{"formula": "ordered PbZr0.5Ti0.5O3", "sg": "P4mm", "case": "Tl replacing Pb (TlPb)", "xc": "r²SCAN with HSE06 band edges", "(1+/1-) transition level above the valence band [eV]": 0.85, "(1+/1-) transition level below the conduction band [eV]": 2.62}
{"formula": "BaCuInF7", "sg": "C2/c", "case": "neutral Ba vacancy (VBa), barium-rich environment", "xc": "r²SCAN", "unrelaxed defect formation energy [eV]": 14.03}
{"formula": "rock-salt CaO", "sg": "Fm-3m", "xc": "GGA-PBEsol", "calculated bandgap [eV]": 3.5, "lab value": "band gap 7.09 eV (rock-salt)"}
{"formula": "zinc-blende BAs", "case": "Hf hopping between interstitial positions, charge state 0", "xc": "RPA+ on r²SCAN's orbitals", "remark": "this method missed its lab check", "energy barrier for migration in three dimensions [eV]": 2.31}
{"formula": "Te2SO7", "sg": "Pmn21", "xc": "GW (G0W0@r²SCAN)", "calculated bandgap [eV]": 5.2}
{"formula": "La(CN2)Cl", "sg": "P21/m", "xc": "r²SCAN", "high-frequency dielectric constant ε∞": 4.41, "ionic dielectric constant ε_ion": 9.37, "refraction index": 2.10, "linear birefringence": 0.411, "normal-incidence reflectance below the band gap": 0.126, "electronic polarisability [Å³ per formula unit]": 10.2}
{"formula": "ScCu4Hg", "sg": "F-43m", "xc": "r²SCAN", "bulk elastic modulus [GPa]": 132}
{"formula": "Y4ZnSi3", "sg": "Pmm2", "xc": "r²SCAN", "d ln M/d ln V": -0.82, "bulk modulus of elasticity [GPa]": 84.0}
{"formula": "NbV5Ir2", "sg": "P-4m2", "xc": "r²SCAN", "orbital-resolved DOS at EF for Nb 4d (eV⁻¹ per Nb atom)": 0.33, "orbital-resolved DOS at EF for V 3d (eV⁻¹ per V atom)": 0.57, "orbital-resolved DOS at EF for Ir 5d (eV⁻¹ per Ir atom)": 0.21}
{"formula": "La3NSe3", "sg": "C2/m", "xc": "r²SCAN+rVV10", "hole mass along an axis tilted 9° from [10−1] [m₀]": 2.0, "hole mass along an axis tilted 15° from [101] [m₀]": 5.5, "mh* along b [m₀]": 8.4}
{"formula": "Rb3CeY2Te6", "sg": "C2/m", "xc": "r²SCAN+rVV10", "on-site magnetic moment m_Ce [μ_B]": 1.04}
{"formula": "BiPtAlSe4", "sg": "Pm", "xc": "r²SCAN+rVV10", "mass per unit volume [g cm⁻³]": 7.66, "energy above the convex hull of competing phases [meV per atom]": 142, "cohesive energy Ec [eV per atom]": 3.82, "D(EF) [per eV per atom]": 0.18}